{"formula": "AlGaNP", "sg": "P3m1", "xc": "DFT (PBEsol)", "conventional cell volume (Z = 1) [Å³]": 61.72}
{"formula": "MoNbN", "sg": "P3m1", "xc": "TPSS", "conventional cell volume (3 atoms) [Å³]": 39.33}
{"formula": "Pb6S5Se", "sg": "C2/m", "xc": "DFT (LDA)", "conventional cell volume (24 atoms) [Å³]": 597.8, "volume per atom [Å³]": 24.91}
{"formula": "HoN", "sg": "Fm-3m", "xc": "DFT (r2SCAN)", "conventional cell volume (Z = 4) [Å³]": 114.1, "volume per atom [Å³]": 14.26}